Calculated properties

Pmn21 Cu2CdSiS4(010) on P-3m1 Mg3Nb6O11(10-10) / r2SCAN+rVV10 / work of separation 0.985 J/m² / shortest interfacial contact distance 1.93 Å / interface dipole Δ -0.306 eV
tetragonal SrO₂(001)/cubic Lu₂Sn₂O₇(110) / r2SCAN+rVV10 / work of separation 0.96 J/m² / shortest interfacial contact distance 2.11 Å / interface dipole Δ -0.42 eV
cubic BP(110)/triclinic CaGe₂O₅(100) / r2SCAN+rVV10 / work of separation 1.15 J/m² / shortest interfacial contact distance 1.43 Å / interface dipole Δ -0.522 eV
orthorhombic FeB(110)/orthorhombic Ba₃P₄(110) / r2SCAN+rVV10 (remark: this method failed a lab check: work of separation) / work of separation 1.73 J/m²